{"compound": "FeCu5Pt2", "space_group": "No. 139", "method": "GGA-PBEsol", "remark": "not the ground state", "unit-cell volume (16 atoms) [Å³]": 198.5, "volume per atom [Å³]": 12.40}
{"compound": "ZrV2N3", "space_group": "P-3m1", "method": "GGA-PBEsol", "unit-cell volume (Z = 1) [Å³]": 57.25}
{"compound": "BaMgPH", "space_group": "No. 186", "method": "PET-OMat-S+D3(BJ) (machine-learned potential)", "unit-cell volume [Å³]": 180.3, "number of formula units Z": 2}
{"compound": "Sb2SeTe2", "space_group": "No. 160", "method": "PBE+D3(BJ)", "unit-cell volume (hexagonal axes) [Å³]": 443.2, "number of formula units Z": 3, "volume per atom [Å³]": 29.54}